{"formula": "WReS3Se", "sg": "No. 8", "xc": "r²SCAN+D3(BJ)", "mean interlayer d-spacing [angstrom]": 6.293}